Calculated properties

| Formula | Space group | Case | Method | Remark | Formation energy with Fermi level in mid gap [eV] |
|---|---|---|---|---|---|
| O4SnTi | Cm | Ti antisite on the Sn site, site 2a at 0.68 0 0.15, in the growth that favours it most | r2SCAN with HSE06 band edges | further charges may be stable | 0.00 |
| Mg2SSe2Zn | Cmc21 | Ni at the Mg position, in the growth that favours it most | r2SCAN with HSE06 band edges | - | 0.65 |
| Ca3HfZr2N6 | C2/m | Hf vacancy, in the growth that favours it most | r2SCAN with HSE06 band edges | further charges may be stable | 6.39 |
| wurtzite AlAs | P63mc | Eu on Al's site, in the growth that favours it most | r2SCAN with HSE06 band edges | - | 1.97 |
| Al2As3In | Cc | missing In atom, in the growth that favours it most | r2SCAN+rVV10 with HSE06 band edges | further charges may be stable | 2.73 |
| ε-Bi2O3 | - | Cl at the O position, site 8e at 0.13 0.06 0.83, in the growth that favours it most | r2SCAN with HSE06 band edges | - | 1.25 |
| IrSbTe | P213 | Se on Te's site, in the growth that favours it most | r2SCAN with HSE06 band edges | - | 0.17 |
| O4SrTe | Pbcn | Y at the Sr position, in the growth that favours it most | r2SCAN with HSE06 band edges | - | 0.12 |
| Ba2F10Mg3 | C2/m | Mg self-interstitial, in the growth that favours it most | r2SCAN with HSE06 band edges | further charges may be stable | -2.10 |
| NaO8Ta3 | Ibam | F at the O position, site 8j at 0.01 0.83 0, in the growth that favours it most | r2SCAN with HSE06 band edges | further charges may be stable | -1.31 |
| Cd2MgTe3 | Cc | Cd antisite on the Mg site, in the growth that favours it most | r2SCAN+rVV10 with HSE06 band edges | - | -0.02 |
| As2O7Zn2 | C2/c | F at the O position, site 8f at 0.05 0.35 0.44, in the growth that favours it most | r2SCAN with HSE06 band edges | - | 0.64 |